Calculations on Sc3ZrO [Cm] with r2SCAN yield a color coordinate difference a* − b* of -2.5.